First-principles data

DFT-PBEsol gives Ga3Al5Sb7As (R3m) a cell volume (hexagonal axes) of 1355 Å³ and a number of formula units Z of 3. PET-OMat-S (machine-learned potential) gives Si13C (I-4m2) a cell volume of 525.3 Å³ and a number of atoms in the cell of 28. DFT (LDA) predicts that InAgO (Cmme) (remark: doubtful: it relaxed to a cell whose proportions differ from the given one's by over 8%) has a cell volume (Z = 4) of 202.8 Å³ and a volume per atom of 16.90 Å³. r²SCAN+rVV10 predicts that Ba2BiCdO6 (Fm-3m) has a cell volume (40 atoms) of 608.8 Å³.